Q: What does PBEsol give for tetragonal Sr₄PBiO [I4mm]?
A: The volume of the unit cell (Z = 2) is 401.3 Å³.

Task: estimate the r²SCAN+rVV10 result for trigonal Bi₂In₂Se₅ [P-3m1].
Answer: volume of the unit cell (Z = 1) 244.3 Å³

Q: What does LDA give for ZnHfN2 [P3m1]?
A: The volume of the unit cell is 46.21 Å³, the number of formula units Z is 1 and the volume per atom is 11.55 Å³.

Q: What does PET-OMAD-S (machine-learned potential) give for In2GaBN4 [I-42m]?
A: The volume of the unit cell (Z = 2) is 184.0 Å³.

Task: estimate the PET-OMAD-S (machine-learned potential) result for ZnGeO₃ ilmenite.
Answer: volume of the unit cell (hexagonal axes, Z = 6) 297.4 Å³

Task: estimate the r2SCAN result for rhombohedral Ga₅InN₆ [R3].
Answer: volume of the unit cell (hexagonal axes, 36 atoms) 432.3 Å³ and volume per atom 12.01 Å³

Task: estimate the r²SCAN+SOC result for rhombohedral Sc₂SbS [R3m].
Answer: volume of the unit cell (hexagonal axes) 256.6 Å³ and number of atoms in the cell 12

Q: What does MACE-MPA-0+D3(BJ) (machine-learned potential) give for B2NP [P-6m2]?
A: The volume of the unit cell is 46.25 Å³, the number of formula units Z is 1 and the volume per atom is 11.56 Å³.

Task: estimate the r2SCAN result for rhombohedral Li₂PaUO₆ [R-3].
Answer: volume of the unit cell (hexagonal axes, 30 atoms) 390.0 Å³ and volume per atom 13.00 Å³

Task: estimate the PET-OMAD-S (machine-learned potential) result for orthorhombic SrCuH₃ [Cmc2₁].
Answer: volume of the unit cell (Z = 4) 237.3 Å³

Task: estimate the r2SCAN result for hexagonal Tm₂ReAl₃ [P6₃/mmc].
Answer: volume of the unit cell 225.7 Å³ and number of formula units Z 2

Q: What does r2SCAN give for rhombohedral PdCu₂In₂ [R-3m]?
A: The volume of the unit cell (hexagonal axes) is 242.5 Å³, the number of atoms in the cell is 15 and the volume per atom is 16.17 Å³.